DFT results

Compound	Space group	Functional	Result
LiBeB3N4	No. 160	r2SCANh	volume of the unit cell (hexagonal axes) 238.1 Å³; number of atoms in the cell 27
NaC8	No. 70	RPBE	unit cell volume (Z = 8) 828.7 Å³